LuCo<sub>2</sub>In (Pmma, No. 51) by AM05 (remark: another spin order may be lower) → magnetic moment 2.44 μB/formula unit
NdAgAs<sub>2</sub> (P4/nmm, No. 129) by DFT (r2SCAN) (remark: 4f moments left out) → magnetic moment 0.00 μB/formula unit